| compound | space group | theory | result |
|---|---|---|---|
| FeRuIrAl | P4mm | r2SCAN meta-GGA | unit-cell volume 53.36 Å³; number of atoms in the cell 4; volume per atom 13.34 Å³ |
| YLuTa2O8 | P2 | GGA-PBEsol | unit-cell volume 142.0 Å³; number of atoms in the cell 12 |